Calculated properties

| crystal | symmetry | theory | remark | CBM effective mass [m₀] | experimental value |
|---|---|---|---|---|---|
| GaAl2As3 | C2221 | SCAN | doubtful | 0.34 | - |
| zincblende GaN | - | DFT-PBEsol | - | 0.16 | electron mass 0.15 m_e (zincblende, band edge) |